When C8H5F2N3S in P2_1/c, #14 is calculated with r²SCAN+rVV10, the sulfur 3p occupation number per atom is 3.9, the band center ε_3p − E_VBM of occupied S states is -3.75 eV, the fluorine 2p occupation number per atom is 5.3 and the band center ε_2p − E_VBM of occupied F states is -6.49 eV.

When Cu8Mg3Sn in R3m, #160 is calculated with DFT-r2SCAN, the real dielectric function ε_1(633 nm) is -13 and the ε″(633 nm) is 23.

When C12H16AgBF4N4O2 in P-4, #81 is calculated with r²SCAN+rVV10, the frequency of the uppermost O NQR line is 3.23 MHz, the principal component of the electric field gradient at the nitrogen site is -5.77 ×10²¹ V/m², the EFG asymmetry parameter η at the N site is 0.10, the absolute value of eQV_zz/h at the nitrogen nucleus is 2.85 MHz, the frequency of the uppermost N NQR line is 2.21 MHz and the principal component of the electric field gradient at the fluorine site is 14.0 ×10²¹ V/m².

We ran r²SCAN with HSE06 band edges on a vacancy on the palladium sublattice (VPd) in BaPd2S4 in P2_1/m, #11 (2e site (0.52, 0.25, 0.01)) (remark: further charges may be stable) and found that its (2+/+) double donor level above the valence band is 0.31 eV, its (2+/+) double donor level below the conduction band is 1.47 eV, its (-/2-) double acceptor level above the valence band is 1.44 eV and its (-/2-) double acceptor level below the conduction band is 0.34 eV.

When P63/mmc AuSn(10-10) on P21/c La2SiO5(010) is calculated with r²SCAN+rVV10 with HSE06 band edges (remark: this method failed a lab check: a barrier's change between two metals on one substrate), the Schottky barrier Φ_n is 2.48 eV and the Schottky barrier Φ_p is 3.77 eV.

We ran DFT-HSE06 on Mn8O13F3 in P1 and found that its maximum absolute local magnetic moment on Mn (atomic-sphere integration) is 3.34 μB.

When IrMgPtSc in F-43m, #216 is calculated with DFT-r2SCAN, the mean Bader atomic volume of scandium is 9.3 Å³, the mean Bader atomic volume of magnesium is 5.1 Å³, the mean Bader atomic volume of iridium is 25.1 Å³ and the mean Bader atomic volume of platinum is 24.6 Å³.

When Al4NiZn in I4/mcm, #140 is calculated with DFT-r2SCAN, the crystallographic density D_x is 4.27 g/cc, the energy relative to the most stable decomposition products is 30 meV per atom, the cohesive energy per atom is 3.66 eV/atom and the DOS(E_F) is 0.30 per eV per atom.

When B3H12Li2Rb in P6_222, #180 is calculated with DFT-r2SCAN, the mean Bader atomic volume of rubidium is 27.6 Å³, the mean Bader atomic volume of lithium is 3.6 Å³, the mean Bader atomic volume of boron is 3.9 Å³ and the mean Bader atomic volume of hydrogen is 11.0 Å³.

When FeInLa2O6 in P2_1/c, #14 is calculated with r²SCAN+U, the indium 5s occupation number per atom is 0.5, the band center ε_5s − E_VBM of occupied In states is -5.52 eV, the indium 5p occupation number per atom is 0.7, the band center ε_5p − E_VBM of occupied In states is -3.53 eV, the oxygen 2p occupation number per atom is 4.9 and the band center ε_2p − E_VBM of occupied O states is -2.34 eV.

We ran HSEsol on Ag7Al7Te32Tl2Zn16 in Cmm2, #35 (treated as non-magnetic) and found that its computed E_g is 0.89 eV.

When Fe4NbP2 in P4_2/mnm, #136 is calculated with DFT-r2SCAN, the atomic volume is 12.1 Å³ per atom.